First-principles data

| crystal | space group | theory | result |
|---|---|---|---|
| ScCoNiAl | F-43m | r²SCAN | ρ 5.80 g/cm³; formation energy with respect to competing phases -17 meV/atom; atomization energy per atom 4.80 eV/atom; electronic density of states at the Fermi level N(EF) 0.37 per eV per atom |
| LiPt2Sb | Fm-3m | r²SCAN | ρ 13.55 g/cm³; atomization energy per atom 4.35 eV/atom; electronic density of states at the Fermi level N(EF) 0.44 per eV per atom |
| TlBiS2 | R-3m | r²SCAN | ρ 7.26 g/cm³; formation energy with respect to competing phases -19 meV/atom; atomization energy per atom 3.06 eV/atom |
| CuMn2F6 | P2_1/c | r2SCAN+U | ρ 4.62 g/cm³ |
| Zr3MoO9 | P-3 | r2SCAN+rVV10 | ρ 4.41 g/cm³; formation energy with respect to competing phases 81 meV/atom; atomization energy per atom 7.01 eV/atom |
| Cs3Rh6Bi2As4 | I4mm | r²SCAN | ρ 7.43 g/cm³; formation energy with respect to competing phases 2 meV/atom; atomization energy per atom 3.99 eV/atom; electronic density of states at the Fermi level N(EF) 0.30 per eV per atom |
| LiAuF4 | P2_1/c | r²SCAN | ρ 6.36 g/cm³; atomization energy per atom 3.33 eV/atom |
| Ag2PdF6 | P-3m1 | r2SCAN+rVV10 | ρ 6.61 g/cm³; atomization energy per atom 3.22 eV/atom |